Task: estimate the derived from AMSET without the carriers' screening of phonons (r2SCAN's bands fitted to HSE06's, with spin-orbit coupling), and from the phonons' Boltzmann equation (r2SCAN+rVV10) result for palladium dibromide (space group Pnnm) (temperature: 300).
Answer: peak figure of merit with electrons at 600 K for the lattice scaled from 300 K 0.59

Task: estimate the derived from AMSET without the carriers' screening of phonons (r2SCAN's bands fitted to HSE06's, with spin-orbit coupling), and from the phonons' Boltzmann equation (r2SCAN+rVV10) result for Bi₄Te₃S₃ (space group R3m).
Answer: peak figure of merit with electrons at 600 K for the lattice scaled from 300 K 0.115

Q: What does derived from AMSET without the carriers' screening of phonons (r2SCAN's bands fitted to HSE06's, with spin-orbit coupling), and from the phonons' Boltzmann equation (r2SCAN+rVV10) give for SrGeSe₂ (space group Pmc2₁)?
A: The peak figure of merit with electrons at 600 K for the lattice scaled from 300 K is 0.214.

Q: What does derived from AMSET without the carriers' screening of phonons (r2SCAN's bands fitted to HSE06's, with spin-orbit coupling), and from the phonons' Boltzmann equation (r2SCAN+rVV10) give for Al₂Ag₂Te₃S (space group C2)?
A: The peak figure of merit with electrons at 600 K for the lattice scaled from 300 K is 0.56.